{"formula": "MgAl₆O₁₀", "sg": "Cm", "xc": "r2SCAN", "maximum longitudinal piezoelectric coefficient e33* [C/m²]": 0.09, "largest longitudinal piezoelectric charge coefficient [pC/N]": 0.3, "largest piezoelectric shear constant d [pC/N]": 0.5, "magnitude of the hydrostatic piezoelectric strain constant [pC/N]": 0.2, "largest longitudinal piezoelectric voltage constant [mV m/N]": 3.4, "highest thickness coupling coefficient k_t² [%]": 0.0}